First-principles data

Q: What does HSEsol give for Cs2PdBr2Cl3 (space group P4/mmm, tetragonal)?
A: The volume of the unit cell is 546.7 Å³ and the number of formula units Z is 2.